Simulation summary

formula & symmetry & method & isochoric specific heat capacity (298 K) [J/(g K)] \\
\hline
lacunar spinel AlMo$_{4}$S$_{8}$ & F$\bar{4}$3m, cubic & r²SCAN & 0.412 \\
CrTiVSe$_{4}$ & Cm, monoclinic & r²SCAN & 0.350 \\
NaInO$_{2}$ & R$\bar{3}$m, rhombohedral & r²SCAN & 0.489 \\
PbFCl-type NdSF & - & r²SCAN & 0.348 \\
Mg$_{7}$Si$_{8}$O$_{22}$(O$_{2}$) & C2/m, monoclinic & r²SCAN & 0.800 \\
HfVO$_{4}$ & P2/c, monoclinic & r²SCAN+U & 0.372 \\
Dy3GaO6 & Cmc21 & r²SCAN & 0.302 \\
BaCa(HPO$_{4}$)$_{2}$ & P2$_{1}$/c, monoclinic & r²SCAN & 0.571 \\